r²SCAN predicts that post-titanite CaGe$_2$O$_5$ has a one-dimensional root-mean-square displacement of oxygen at 0 K of 5.1 pm, a one-dimensional root-mean-square displacement of oxygen at 300 K of 7.0 pm, a one-dimensional root-mean-square displacement of calcium at 0 K of 4.4 pm, a one-dimensional root-mean-square displacement of calcium at 300 K of 6.9 pm, a one-dimensional root-mean-square displacement of germanium at 0 K of 3.2 pm and a one-dimensional root-mean-square displacement of germanium at 300 K of 5.4 pm.

r²SCAN predicts that zinc-blende ZnSe (space group F-43m) has a one-dimensional root-mean-square displacement of zinc at 0 K of 4.9 pm, a one-dimensional root-mean-square displacement of zinc at 300 K of 11.7 pm, a one-dimensional root-mean-square displacement of selenium at 0 K of 4.2 pm and a one-dimensional root-mean-square displacement of selenium at 300 K of 10.2 pm.

r²SCAN gives BaCaGa$_4$O$_8$ (space group Imm2, no. 44) a one-dimensional root-mean-square displacement of oxygen at 0 K of 6.0 pm, a one-dimensional root-mean-square displacement of oxygen at 300 K of 10.1 pm, a one-dimensional root-mean-square displacement of calcium at 0 K of 4.9 pm, a one-dimensional root-mean-square displacement of calcium at 300 K of 8.8 pm, a one-dimensional root-mean-square displacement of gallium at 0 K of 3.8 pm and a one-dimensional root-mean-square displacement of gallium at 300 K of 7.6 pm.

r²SCAN predicts that 2H-MoS2 (space group P63/mmc) has a one-dimensional root-mean-square displacement of sulfur at 0 K of 4.5 pm, a one-dimensional root-mean-square displacement of sulfur at 300 K of 7.6 pm, a one-dimensional root-mean-square displacement of molybdenum at 0 K of 3.2 pm and a one-dimensional root-mean-square displacement of molybdenum at 300 K of 6.6 pm.

r²SCAN gives delafossite AgAlO2 (space group R-3m) a one-dimensional root-mean-square displacement of oxygen at 0 K of 4.9 pm, a one-dimensional root-mean-square displacement of oxygen at 300 K of 6.8 pm, a one-dimensional root-mean-square displacement of aluminum at 0 K of 4.2 pm, a one-dimensional root-mean-square displacement of aluminum at 300 K of 6.3 pm, a one-dimensional root-mean-square displacement of silver at 0 K of 3.6 pm and a one-dimensional root-mean-square displacement of silver at 300 K of 7.7 pm.

r²SCAN gives GaAl$_3$Sb$_4$ (space group P$\bar{4}$3m, no. 215) a one-dimensional root-mean-square displacement of aluminum at 0 K of 5.4 pm, a one-dimensional root-mean-square displacement of aluminum at 300 K of 10.3 pm, a one-dimensional root-mean-square displacement of gallium at 0 K of 4.5 pm, a one-dimensional root-mean-square displacement of gallium at 300 K of 10.4 pm, a one-dimensional root-mean-square displacement of antimony at 0 K of 3.9 pm and a one-dimensional root-mean-square displacement of antimony at 300 K of 9.6 pm.